Calculated properties

MEAM (force field) gives Mn3Fe5Co (Imm2) a cell volume V (18 atoms) of 212.7 Å³.

MACE-MPA-0 (machine-learned potential) gives Pd2Ca6Ge (P-62m, no. 189) a conventional cell volume of 250.0 Å³ and a number of formula units Z of 1.

DFT-r2SCAN predicts that InGa3Te4 (I-42m) has a cell volume V of 478.0 Å³ and a number of formula units Z of 2.

DFT-r2SCAN gives niobium(V) oxide (Pbam, no. 55) a unit cell volume of 240.7 Å³, a number of atoms in the cell of 14 and a volume per atom of 17.19 Å³.

SCAN+rVV10 predicts that yttrium disilicide (P6/mmm, no. 191) has a unit-cell volume of 56.54 Å³ and a number of formula units Z of 1.

r2SCAN+U predicts that NbCr2Y4SbO14 (C2, no. 5) has a unit cell volume of 1060 Å³ and a number of formula units Z of 4.

DFT-HSE06 predicts that ordered Ba0.5Sr1.5HfSe4 (Pm, no. 6) has a unit cell volume (14 atoms) of 443.1 Å³.

HSE06+D3 predicts that InBiTeSe2 (P3m1, no. 156) has a volume of the unit cell (Z = 1) of 136.8 Å³.

DFT-r2SCAN gives Nb18CaO45 (C2/m, no. 12) a unit cell volume of 1761 Å³ and a number of formula units Z of 2.

HISS predicts that AlGa3N2Sb2 (Cmm2, no. 35) has a unit cell volume of 290.5 Å³ and a number of formula units Z of 2.

DFT-PBE predicts that rock-salt ScP (Fm-3m) has a cell volume V of 150.2 Å³ and a number of atoms in the cell of 8.

r2SCAN+rVV10 predicts that TaTlSe3 (Pnma, no. 62) has a unit-cell volume (Z = 4) of 513.6 Å³.